Crystal	Space group	Theory	Remark	Total spin moment [μB/formula unit]
PbAgSeI	P3m1	r²SCAN	-	0.00
GdPtIn	P-62m	r²SCAN	-	7.45
VTiB3	Cmcm	GGA-PBEsol	-	0.00
RhPd3Ca4F16	P-1	PBE0	-	0.00
Tl2KBr4	P2/m	r²SCAN+rVV10	-	0.00
Al2Ga3P3S3	Pmm2	r²SCAN	-	0.00
Sn3ZnMgO8	P63mc	HSE	-	0.00
NiPd2CoFe4	I4/mmm	GGA-PBEsol	another spin order may be lower	13.85
Ni5Cr2Li5O12	C2	r²SCAN	another spin order may be lower	13.01
Ag3Rb2Cs7As2I6	R-3m	r²SCAN+rVV10	-	0.00
Co3Cr3B4	Amm2	r²SCAN	-	2.72
Al3USi	Cmmm	r²SCAN	-	0.00
TiCoLa2S5	Cmc21	r²SCAN+rVV10	-	0.00
PtCoPd	P3m1	TPSS	other calculations of this phase find no net moment	2.61
manganese bromide	R-3m	r²SCAN+U+rVV10	-	0.00
RhNaF6	R-3	PBEsol+SOC	other calculations of this phase find no net moment	1.96